Compound & Space group & Functional & Result \\
\hline
SrC2 & No. 12 & DFT-PBEsol & volume of the unit cell (Z = 4) 225.5 Å³ \\
Li2SiO3 & No. 36 & r2SCANh & volume of the unit cell (Z = 4) 232.3 Å³ \\
hexagonal FeTe & No. 194 & MACE-MPA-0 (machine-learned potential) & volume of the unit cell 73.98 Å³; number of atoms in the cell 4 \\
Al4SbP3 & No. 215 & hybrid DFT (HSE06) & volume of the unit cell 180.2 Å³; number of formula units Z 1 \\